{"formula": "barium aluminum phosphide (BaAl₂P₂)", "sg": "P2₁/m, No. 11", "xc": "DFT (r2SCAN)", "energy above the convex hull [meV per atom]": 55, "energy of cohesion [eV per atom]": 4.07, "ρ_calc [g cm⁻³]": 3.47}
{"formula": "C₈H₂₈Cl₈N₄O₂Sn", "sg": "P1̄, No. 2", "xc": "r2SCAN+rVV10", "energy above the convex hull [meV per atom]": 93, "energy of cohesion [eV per atom]": 3.80, "ρ_calc [g cm⁻³]": 1.98, "formation energy E_f calculated with spin–orbit coupling (SOC) [eV per atom]": -0.550}